Simulation summary

| formula | space group | method | result |
|---|---|---|---|
| La2Mo2O7 | Pnnm | r²SCAN+U | quadrupole coupling size (Mo) 5.17 MHz; highest NQR line (Mo) 1.53 MHz |
| Cd(O2)Cl2 | C2/m | r²SCAN+rVV10 | electron mass within layers 6.9 m_e; electron density of states mass 9.9 m_e; effective density of conduction states at 300 K 7.9e+20 per cm³; distance to the next conduction band of its spin 0.03 eV; hole mass 25 m_e; hole mass within layers 17 m_e |
| Cd3BeSe4 | I-42m | r²SCAN+rVV10 | volume 25.0 Å³ per atom |
| Ba4Rh2AgZn | P-6m2 | r²SCAN+rVV10 | permittivity at 633 nm (ε1) 1.6; permittivity at 633 nm (ε2) 14 |